Simulation summary

- rock-salt indium(III) arsenide: DFT (PBEsol) cell volume (Z = 4) 180.4 Å³
- zinc-blende BP [F-43m]: DFT (PBE) cell volume (Z = 4) 93.97 Å³, volume per atom 11.75 Å³